At the PBEsol level, trigonal KYNiCl6 [P312, no. 149] (remark: doubtful) shows a direction-averaged hole mass mh (harmonic mean) of 4.727 m_e.

At the r2SCAN level, ScHf4N5 [I4/m] shows a r.m.s. amplitude of thermal vibration of Sc along the c-axis at T = 298 K of 0.056 Å, a Sc RMS displacement ⊥ c at 298 K of 0.056 Å, a r.m.s. amplitude of thermal vibration of Hf along the c-axis at T = 298 K of 0.053 Å, a Hf RMS displacement ⊥ c at 298 K of 0.051 Å, a r.m.s. amplitude of thermal vibration of N along the c-axis at T = 298 K of 0.060 Å and a N RMS displacement ⊥ c at 298 K of 0.059 Å.

At the HSE06 level, N on the Al site (NAl) in tetragonal aluminum nitride [P4_2/mnm, no. 136] shows a (2+/1+) double donor level above the valence band of 1.02 eV, a (2+/1+) double donor level below the conduction band of 4.18 eV, a (1+/0) donor level above the valence band of 2.31 eV, a (1+/0) donor level below the conduction band of 2.89 eV, a (0/1-) acceptor level above the valence band of 2.59 eV and a (0/1-) acceptor level below the conduction band of 2.61 eV.

At the r2SCAN+SOC level, tetragonal CsNaU2O7 [P4/mmm, no. 123] shows a r2SCAN band gap with spin-orbit coupling of 1.36 eV.